{"compound": "MgGa2SiAs4", "space_group": "I-42m", "system": "O on As's site", "method": "r2SCAN with HSE06 band edges", "remark": "further charges may be stable", "ε(+1/-1) − Ev [eV]": 1.15, "Ec − ε(+1/-1) [eV]": 0.40}
{"compound": "Ag2CdSiTeSe3", "space_group": "Cm", "system": "interstitial H", "method": "r2SCAN+rVV10 with HSE06 band edges", "ε(+1/-1) − Ev [eV]": 0.77, "Ec − ε(+1/-1) [eV]": 0.44}
{"compound": "chalcopyrite BeGeN2", "system": "Ge antisite on the N site", "method": "r2SCAN with HSE06 band edges", "acceptor ionization energy (0/-1) [eV]": 2.99, "Ec − ε(0/-1) [eV]": 1.47}
{"compound": "ZnGa3ON3", "space_group": "P1", "system": "N vacancy, site 1a at 0.15 0.33 0.44", "method": "DD-RSH-CAM", "remark": "further charges may be stable", "ε(+3/+1) − Ev [eV]": 0.88, "Ec − ε(+3/+1) [eV]": 2.33, "ε(+1/0) − Ev [eV]": 3.18, "donor ionization energy (+1/0) [eV]": 0.03}